First-principles data

According to r2SCAN meta-GGA, a Pt(Ni) center (next to 6 Al and 7 Ni) in Ni5Al3 (space group Cmmm) (sublattice concentration 1/20) has an a-axis lattice constant of 6.643 angstrom, a lattice parameter b of 7.416 angstrom, a unit-cell parameter c of 3.742 angstrom, an average distance from the impurity site to the 13 nearest atoms of 2.626 angstrom and a per-atom volume change ΔV/V_0 of 1.617 %.

According to r2SCAN meta-GGA, Ag2(HF)2(HF2)F2 (space group C2/c) has a mean atoms-in-molecules (AIM) charge on Ag of 1.09 e, a mean atoms-in-molecules (AIM) charge on H of 0.74 e and a mean atoms-in-molecules (AIM) charge on F of -0.73 e.